Simulation summary

Q: What does HSE06 give for Al<sub>2</sub>BaTe<sub>4</sub> (space group I4/m, no. 87)?
A: The calculated direct gap E<sub>g</sub>^dir is 2.83 eV, the calculated SOC-corrected band gap is 2.16 eV and the calculated smallest direct gap including spin–orbit coupling (SOC) is 2.74 eV.

Q: What does r²SCAN give for SnTiO<sub>4</sub> (space group I-4m2, no. 119) (remark: signs depend on the cell's orientation)?
A: The electronic contribution to the Pockels coefficient r<sub>51</sub> is 1.58 pm/V and the electronic contribution to the Pockels coefficient r<sub>13</sub> is 1.50 pm/V.